{"formula": "AsBaMgPSr", "sg": "Cmc21", "xc": "r2SCAN+rVV10 shifted to the HSE06 gap", "calculated onset above band gap [eV]": 0.39, "onset of direct absorption at 10 per μm [eV]": 2.54, "direct absorption at 589 nm [per μm]": 1.6, "efficiency of an ideal solar cell 0.5 μm thick by direct absorption [%]": 18.6}
{"formula": "K2LiNpSe4", "sg": "P2/m", "xc": "r2SCAN+rVV10 shifted to the HSE06 gap", "calculated onset above band gap [eV]": 0.15, "onset of direct absorption at 10 per μm [eV]": 1.40, "direct absorption at 589 nm [per μm]": 9.4, "efficiency of an ideal solar cell 0.5 μm thick by direct absorption [%]": 27.6}
{"formula": "Na2Nb3F9", "sg": "C2/m", "xc": "r2SCAN shifted to the HSE06 gap", "calculated onset above band gap [eV]": 0.00, "onset of direct absorption at 10 per μm [eV]": 2.23, "direct absorption at 589 nm [per μm]": 0.00}
{"formula": "Cl6GaTiTl2", "sg": "P-1", "xc": "r2SCAN+U+rVV10 shifted to the HSE06 gap", "calculated onset above band gap [eV]": 0.28, "onset of direct absorption at 10 per μm [eV]": 3.90, "direct absorption at 589 nm [per μm]": 0.00, "efficiency of an ideal solar cell 0.5 μm thick by direct absorption [%]": 4.9}
{"formula": "Ta2S3", "sg": "P6322", "xc": "r2SCAN shifted to the HSE06 gap", "calculated onset above band gap [eV]": 0.54, "onset of direct absorption at 10 per μm [eV]": 1.31, "direct absorption at 589 nm [per μm]": 29, "efficiency of an ideal solar cell 0.5 μm thick by direct absorption [%]": 9.5}
{"formula": "AgBaS3Sc", "sg": "Cmcm", "xc": "r2SCAN shifted to the HSE06 gap", "calculated onset above band gap [eV]": 0.25, "onset of direct absorption at 10 per μm [eV]": 3.31, "direct absorption at 589 nm [per μm]": 0.00, "efficiency of an ideal solar cell 0.5 μm thick by direct absorption [%]": 10.8}
{"formula": "Co2O4Tl", "sg": "P2/m", "xc": "r2SCAN+U shifted to the HSE06 gap", "calculated onset above band gap [eV]": 0.45, "onset of direct absorption at 10 per μm [eV]": 1.81, "direct absorption at 589 nm [per μm]": 38, "efficiency of an ideal solar cell 0.5 μm thick by direct absorption [%]": 20.1}
{"formula": "Sc2Te3", "sg": "R-3m", "xc": "r2SCAN shifted to the HSE06 gap+SOC", "calculated onset above band gap [eV]": 0.81, "onset of direct absorption at 10 per μm [eV]": 2.02, "direct absorption at 589 nm [per μm]": 14, "efficiency of an ideal solar cell 0.5 μm thick by direct absorption [%]": 11.3}
{"formula": "Li2PbSb2Sr", "sg": "P-3m1", "xc": "r2SCAN+rVV10 shifted to the HSE06 gap", "calculated onset above band gap [eV]": 0.29, "onset of direct absorption at 10 per μm [eV]": 1.35, "direct absorption at 589 nm [per μm]": 75, "efficiency of an ideal solar cell 0.5 μm thick by direct absorption [%]": 22.8}
{"formula": "Li3AgPu2S6", "sg": "C2/m", "xc": "r2SCAN shifted to the HSE06 gap", "calculated onset above band gap [eV]": 0.31, "onset of direct absorption at 10 per μm [eV]": 1.46, "direct absorption at 589 nm [per μm]": 23, "efficiency of an ideal solar cell 0.5 μm thick by direct absorption [%]": 23.8}
{"formula": "Sc2Se3", "sg": "C2/m", "xc": "r2SCAN shifted to the HSE06 gap", "calculated onset above band gap [eV]": 0.97, "onset of direct absorption at 10 per μm [eV]": 2.63, "direct absorption at 589 nm [per μm]": 0.00, "efficiency of an ideal solar cell 0.5 μm thick by direct absorption [%]": 8.8}
{"formula": "C3H5N9O4", "sg": "P21/m", "xc": "r2SCAN+rVV10 shifted to the HSE06 gap", "calculated onset above band gap [eV]": 0.05, "onset of direct absorption at 10 per μm [eV]": 2.90, "direct absorption at 589 nm [per μm]": 0.00, "efficiency of an ideal solar cell 0.5 μm thick by direct absorption [%]": 9.9}
{"formula": "Sr4GaMoO8", "sg": "Cmmm", "xc": "r2SCAN+U shifted to the HSE06 gap", "calculated onset above band gap [eV]": 0.74, "onset of direct absorption at 10 per μm [eV]": 3.55, "direct absorption at 589 nm [per μm]": 0.028, "efficiency of an ideal solar cell 0.5 μm thick by direct absorption [%]": 4.0}
{"formula": "As2BK3", "sg": "C2/c", "xc": "r2SCAN+rVV10 shifted to the HSE06 gap", "calculated onset above band gap [eV]": 0.52, "onset of direct absorption at 10 per μm [eV]": 2.73, "direct absorption at 589 nm [per μm]": 0.00, "efficiency of an ideal solar cell 0.5 μm thick by direct absorption [%]": 8.4}
{"formula": "RbAgYCl6", "sg": "C2", "xc": "r2SCAN+rVV10 shifted to the HSE06 gap", "calculated onset above band gap [eV]": 0.12, "onset of direct absorption at 10 per μm [eV]": 2.54, "direct absorption at 589 nm [per μm]": 0.28, "efficiency of an ideal solar cell 0.5 μm thick by direct absorption [%]": 13.8}
{"formula": "SrLaVO4", "sg": "I4mm", "xc": "r2SCAN+U shifted to the HSE06 gap", "calculated onset above band gap [eV]": 1.25, "onset of direct absorption at 10 per μm [eV]": 4.46, "direct absorption at 589 nm [per μm]": 0.027, "efficiency of an ideal solar cell 0.5 μm thick by direct absorption [%]": 3.1}
{"formula": "Bi2IS4Sb", "sg": "C2/m", "xc": "r2SCAN shifted to the HSE06 gap+SOC", "calculated onset above band gap [eV]": 0.43, "onset of direct absorption at 10 per μm [eV]": 1.37, "direct absorption at 589 nm [per μm]": 30, "efficiency of an ideal solar cell 0.5 μm thick by direct absorption [%]": 8.9}
{"formula": "Cr2F10Xe", "sg": "P-1", "xc": "r2SCAN+U+rVV10 shifted to the HSE06 gap", "calculated onset above band gap [eV]": 0.16, "onset of direct absorption at 10 per μm [eV]": 5.05, "direct absorption at 589 nm [per μm]": 0.00, "efficiency of an ideal solar cell 0.5 μm thick by direct absorption [%]": 5.0}
{"formula": "Li2CaSiSe4", "sg": "I-42m", "xc": "r2SCAN shifted to the HSE06 gap", "calculated onset above band gap [eV]": 1.12, "onset of direct absorption at 10 per μm [eV]": 4.29, "direct absorption at 589 nm [per μm]": 0.00, "efficiency of an ideal solar cell 0.5 μm thick by direct absorption [%]": 0.8}
{"formula": "AlCrP", "sg": "I4mm", "xc": "r2SCAN shifted to the HSE06 gap", "calculated onset above band gap [eV]": 0.41, "onset of direct absorption at 10 per μm [eV]": 1.42, "direct absorption at 589 nm [per μm]": 33, "efficiency of an ideal solar cell 0.5 μm thick by direct absorption [%]": 14.0}
{"formula": "Ag2Cr2PdS6", "sg": "C2/m", "xc": "r2SCAN shifted to the HSE06 gap", "calculated onset above band gap [eV]": 0.18, "onset of direct absorption at 10 per μm [eV]": 1.92, "direct absorption at 589 nm [per μm]": 19, "efficiency of an ideal solar cell 0.5 μm thick by direct absorption [%]": 24.9}
{"formula": "I2S2U", "sg": "C2/m", "xc": "r2SCAN+rVV10 shifted to the HSE06 gap", "calculated onset above band gap [eV]": 0.06, "onset of direct absorption at 10 per μm [eV]": 3.43, "direct absorption at 589 nm [per μm]": 0.00, "efficiency of an ideal solar cell 0.5 μm thick by direct absorption [%]": 6.8}
{"formula": "Cu2HgSe2SiTe2", "sg": "C2", "xc": "r2SCAN+rVV10 shifted to the HSE06 gap", "calculated onset above band gap [eV]": 0.08, "onset of direct absorption at 10 per μm [eV]": 1.91, "direct absorption at 589 nm [per μm]": 15, "efficiency of an ideal solar cell 0.5 μm thick by direct absorption [%]": 25.4}
{"formula": "Cu2InGaTe4", "sg": "I-42m", "xc": "r2SCAN+rVV10 shifted to the HSE06 gap", "calculated onset above band gap [eV]": 0.07, "onset of direct absorption at 10 per μm [eV]": 1.88, "direct absorption at 589 nm [per μm]": 18, "efficiency of an ideal solar cell 0.5 μm thick by direct absorption [%]": 25.3}
{"formula": "Cs3O2Tl", "sg": "Pmmn", "xc": "r2SCAN+rVV10 shifted to the HSE06 gap", "calculated onset above band gap [eV]": 0.00, "onset of direct absorption at 10 per μm [eV]": 3.47, "efficiency of an ideal solar cell 0.5 μm thick by direct absorption [%]": 30.1}
{"formula": "F3GeHg", "sg": "P-1", "xc": "r2SCAN+rVV10 shifted to the HSE06 gap", "calculated onset above band gap [eV]": 0.15, "onset of direct absorption at 10 per μm [eV]": 1.57, "efficiency of an ideal solar cell 0.5 μm thick by direct absorption [%]": 28.4}
{"formula": "Ba2Mn2O13PSi2Ti", "sg": "P-1", "xc": "r2SCAN+U shifted to the HSE06 gap", "calculated onset above band gap [eV]": 0.05, "onset of direct absorption at 10 per μm [eV]": 1.97, "efficiency of an ideal solar cell 0.5 μm thick by direct absorption [%]": 27.3}
{"formula": "Li3Hg2SbO6", "sg": "C2/m", "xc": "r2SCAN shifted to the HSE06 gap", "calculated onset above band gap [eV]": 0.78, "onset of direct absorption at 10 per μm [eV]": 3.71, "direct absorption at 589 nm [per μm]": 0.00, "efficiency of an ideal solar cell 0.5 μm thick by direct absorption [%]": 7.1}
{"formula": "FeO6RaTe", "sg": "P312", "xc": "r2SCAN+U shifted to the HSE06 gap", "calculated onset above band gap [eV]": 0.08, "efficiency of an ideal solar cell 0.5 μm thick by direct absorption [%]": 25.5}
{"formula": "Rb3La2PuO6", "sg": "C2/m", "xc": "r2SCAN shifted to the HSE06 gap", "calculated onset above band gap [eV]": 0.15, "direct absorption at 589 nm [per μm]": 0.00, "efficiency of an ideal solar cell 0.5 μm thick by direct absorption [%]": 11.6}
{"formula": "LaMnN3", "sg": "P-1", "xc": "r2SCAN shifted to the HSE06 gap", "calculated onset above band gap [eV]": 0.07, "onset of direct absorption at 10 per μm [eV]": 1.94, "direct absorption at 589 nm [per μm]": 11, "efficiency of an ideal solar cell 0.5 μm thick by direct absorption [%]": 28.6}
{"formula": "H6MnRbZn", "sg": "P-6m2", "xc": "r2SCAN shifted to the HSE06 gap", "calculated onset above band gap [eV]": 0.00, "onset of direct absorption at 10 per μm [eV]": 2.13, "direct absorption at 589 nm [per μm]": 0.00, "efficiency of an ideal solar cell 0.5 μm thick by direct absorption [%]": 20.2}